Calculated properties

Q: What does r²SCAN give for CaZn₅Ga₂ (space group Immm)?
A: The unit cell volume (16 atoms) is 278.1 Å³.

Task: estimate the r2SCAN+rVV10 result for Na₂BaSnTe₄ (space group I4̄2m).
Answer: unit cell volume (16 atoms) 580.8 Å³

Q: What does M06-SX give for cubic cesium lead chloride?
A: The unit cell volume is 183.6 Å³ and the number of formula units Z is 1.

Q: What does SevenNet-l3i5 (machine-learned potential) give for Ti (space group Fm-3m)?
A: The unit cell volume (4 atoms) is 69.32 Å³.

Q: What does GGA-PBEsol give for FePdSe₄ (space group R3̄)?
A: The unit cell volume (hexagonal axes, Z = 12) is 1246 Å³ and the volume per atom is 17.31 Å³.

Task: estimate the r2SCAN+U result for Ba4Mn2O7 (space group Cmce).
Answer: unit cell volume 848.1 Å³, number of atoms in the cell 52 and volume per atom 16.31 Å³

Q: What does r2SCAN+rVV10 give for SrCuCrTe₃ (space group P2₁/m)?
A: The unit cell volume (Z = 2) is 318.2 Å³.

Task: estimate the r2SCAN+rVV10 result for CsTlAg₂Br₄ (space group I222).
Answer: unit cell volume (16 atoms) 535.4 Å³

Task: estimate the GGA-PBEsol result for zinc oxide (space group Pm3̄n).
Answer: unit cell volume (Z = 6) 173.5 Å³

Task: estimate the r²SCAN result for ScMgIn (space group F4̄3m).
Answer: unit cell volume 312.1 Å³ and number of atoms in the cell 12

Task: estimate the optPBE-vdW result for Sn₅S₂SeTe₂ (space group R3̄m).
Answer: unit cell volume (hexagonal axes) 874.1 Å³ and number of atoms in the cell 30

Q: What does PET-OMAD-S (machine-learned potential) give for Sc₃Al₂N₅ (space group R3̄m)?
A: The unit cell volume (hexagonal axes) is 300.3 Å³ and the number of atoms in the cell is 30.

Q: What does HSE give for CsCdGaF₆ (space group Pnma)?
A: The unit cell volume (36 atoms) is 602.3 Å³ and the volume per atom is 16.73 Å³.

Task: estimate the r²SCAN result for K₃VMo₃O₁₃·2H₂O (space group C2/m).
Answer: unit cell volume 1364 Å³ and number of formula units Z 4

Task: estimate the rVV10 result for MnV (space group P-6m2).
Answer: unit cell volume 25.18 Å³, number of atoms in the cell 2 and volume per atom 12.59 Å³

Task: estimate the HSE result for Sr4PSbI2 (space group P2/m).
Answer: unit cell volume (Z = 1) 301.2 Å³

Task: estimate the r²SCAN result for AlAmTaO₅ (space group C2/c).
Answer: unit cell volume (32 atoms) 425.9 Å³

Task: estimate the MACE-MPA-0 (machine-learned potential) result for MgYPt2Si2 (space group P-3m1).
Answer: unit cell volume 104.8 Å³ and number of atoms in the cell 6

Q: What does GGA-PBE give for γ-tungsten trioxide?
A: The unit cell volume is 459.0 Å³ and the number of atoms in the cell is 32.

Task: estimate the HSE result for Sn4C5 (space group I4/m).
Answer: unit cell volume (Z = 2) 256.6 Å³

Q: What does HSE give for KLiLa₅MoTc₄O₁₈ (space group Pc)?
A: The unit cell volume is 751.2 Å³ and the number of atoms in the cell is 60.

Q: What does r2SCAN+D4 give for LiBi₃O₆ (space group R3)?
A: The unit cell volume (hexagonal axes, Z = 3) is 418.8 Å³.

Task: estimate the MACE-MPA-0 (machine-learned potential) result for Ir₄SbAs₃Te₄ (space group P1).
Answer: unit cell volume 251.8 Å³ and number of formula units Z 1

Q: What does PET-OMat-S (machine-learned potential) give for HfTiAl₆ (space group P6̄m2)?
A: The unit cell volume is 132.8 Å³ and the number of formula units Z is 1.